Task: estimate the r2SCAN+rVV10 result for AuTe₂Cl(021) surface (Cmcm) (Cl-terminated, with Te beneath).
Answer: γ_surf 0.55 J/m2